First-principles data

At the r2SCANh level, VAlBO4 (space group Pnma) shows an E_g (r2SCANh) of 3.97 eV and an offset of the lowest direct bandgap above the fundamental bandgap with the r2SCANh hybrid functional of 0.13 eV.